- orthorhombic AgC4N3 (Ima2): r2SCAN and r2SCAN+rVV10 (remark: signs depend on the cell's orientation) electronic contribution to the electro-optic coefficient r23 -0.70 pm/V, electronic contribution to the electro-optic coefficient r33 -0.13 pm/V, electronic contribution to the electro-optic coefficient r13 0.33 pm/V, electronic contribution to the electro-optic coefficient r42 -0.51 pm/V, electronic contribution to the electro-optic coefficient r51 0.36 pm/V
- Ca2MgCrN4 (Pmn21): r²SCAN (remark: signs depend on the cell's orientation) electronic contribution to the electro-optic coefficient r33 1.46 pm/V, electronic contribution to the electro-optic coefficient r23 -0.59 pm/V, electronic contribution to the electro-optic coefficient r51 -0.46 pm/V, electronic contribution to the electro-optic coefficient r42 -0.58 pm/V, electronic contribution to the electro-optic coefficient r13 -0.42 pm/V
- tetragonal Lu2MoO6 (I-42m): r²SCAN (remark: signs depend on the cell's orientation) electronic contribution to the electro-optic coefficient r63 -0.44 pm/V, electronic contribution to the electro-optic coefficient r41 -0.45 pm/V
- orthorhombic SrCaMgBi2 (Cmc2_1): r2SCAN and r2SCAN+rVV10 (remark: signs depend on the cell's orientation) electronic contribution to the electro-optic coefficient r33 1.30 pm/V, electronic contribution to the electro-optic coefficient r23 -0.73 pm/V, electronic contribution to the electro-optic coefficient r51 0.90 pm/V, electronic contribution to the electro-optic coefficient r42 -0.72 pm/V, electronic contribution to the electro-optic coefficient r13 0.90 pm/V